- beta-WLa2O6, electrons as charge carriers: r²SCAN + SOC (remark: The electrons are so heavy that they may hop rather than move in bands, which the calculation assumes) Seebeck coefficient at 900 K and a carrier concentration of 1e+18 cm⁻³ -788 μV/K, Seebeck coefficient at 900 K and a carrier concentration of 1e+19 cm⁻³ -590 μV/K, Seebeck coefficient at 900 K and a carrier concentration of 1e+20 cm⁻³ -391 μV/K, Seebeck coefficient at 900 K and a carrier concentration of 1e+21 cm⁻³ -192 μV/K
- AlGaZnTe2Se2 (P1), p-type carriers: r²SCAN + SOC Seebeck coefficient at 900 K and a carrier concentration of 1e+18 cm⁻³ 661 μV/K, Seebeck coefficient at 900 K and a carrier concentration of 1e+19 cm⁻³ 464 μV/K, Seebeck coefficient at 900 K and a carrier concentration of 1e+20 cm⁻³ 276 μV/K, Seebeck coefficient at 900 K and a carrier concentration of 1e+21 cm⁻³ 128 μV/K
- SnSiO3 (R-3), electrons as charge carriers: r²SCAN + SOC Seebeck coefficient at 900 K and a carrier concentration of 1e+18 cm⁻³ -728 μV/K, Seebeck coefficient at 900 K and a carrier concentration of 1e+19 cm⁻³ -529 μV/K, Seebeck coefficient at 900 K and a carrier concentration of 1e+20 cm⁻³ -331 μV/K, Seebeck coefficient at 900 K and a carrier concentration of 1e+21 cm⁻³ -136 μV/K
- ordered Mg0.2Cd0.8Se (I-4), electrons as charge carriers: HSE06 + SOC Seebeck coefficient at 900 K and a carrier concentration of 1e+18 cm⁻³ -389 μV/K, Seebeck coefficient at 900 K and a carrier concentration of 1e+19 cm⁻³ -202 μV/K, Seebeck coefficient at 900 K and a carrier concentration of 1e+20 cm⁻³ -70 μV/K
- BaSe2F10 (C2/c), p-type carriers: r²SCAN + SOC Seebeck coefficient at 900 K and a carrier concentration of 1e+18 cm⁻³ 819 μV/K, Seebeck coefficient at 900 K and a carrier concentration of 1e+19 cm⁻³ 620 μV/K, Seebeck coefficient at 900 K and a carrier concentration of 1e+20 cm⁻³ 422 μV/K, Seebeck coefficient at 900 K and a carrier concentration of 1e+21 cm⁻³ 220 μV/K
- ordered W0.75Mo0.25S2 (P-6m2), p-type carriers: r²SCAN + SOC (remark: The undoped crystal's own electrons and holes change the coefficient by 10 μV/K or more up to 10¹⁸ per cm³ at 900 K, and the second set's often at heavier doping and lower temperature too. Those values hang on the gap, and on giving electrons and holes the same relaxation time. r2SCAN usually makes a gap too narrow) Seebeck coefficient at 900 K and a carrier concentration of 1e+18 cm⁻³ 463 μV/K, Seebeck coefficient at 900 K and a carrier concentration of 1e+19 cm⁻³ 392 μV/K, Seebeck coefficient at 900 K and a carrier concentration of 1e+20 cm⁻³ 206 μV/K, Seebeck coefficient at 900 K and a carrier concentration of 1e+21 cm⁻³ 89 μV/K
- SrSiO3 (P-1), holes: HSE06 + SOC Seebeck coefficient at 900 K and a carrier concentration of 1e+18 cm⁻³ 745 μV/K, Seebeck coefficient at 900 K and a carrier concentration of 1e+19 cm⁻³ 547 μV/K, Seebeck coefficient at 900 K and a carrier concentration of 1e+20 cm⁻³ 348 μV/K, Seebeck coefficient at 900 K and a carrier concentration of 1e+21 cm⁻³ 142 μV/K
- calcite-type gallium borate (R-3c), p-type carriers: HSE06 + SOC Seebeck coefficient at 900 K and a carrier concentration of 1e+18 cm⁻³ 900 μV/K, Seebeck coefficient at 900 K and a carrier concentration of 1e+19 cm⁻³ 702 μV/K, Seebeck coefficient at 900 K and a carrier concentration of 1e+20 cm⁻³ 504 μV/K, Seebeck coefficient at 900 K and a carrier concentration of 1e+21 cm⁻³ 306 μV/K